At the evGW0 from r²SCAN level, ZrZnSe3 (P-3m1) shows a least direct gap by evGW0 of 2.36 eV.
According to evGW0 from r²SCAN, ordered MgSe0.5S0.5 (P4/mmm) has a least direct gap by evGW0 of 4.26 eV.
At the evGW0 from r²SCAN level, AlZn2O2N (Cmc21) shows a least direct gap by evGW0 of 4.21 eV.
According to evGW0 from r²SCAN, Ti8O13 (R-3) has a least direct gap by evGW0 of 0.64 eV.
According to evGW0 from r²SCAN, Ca2NF (I41/amd) has a least direct gap by evGW0 of 3.90 eV.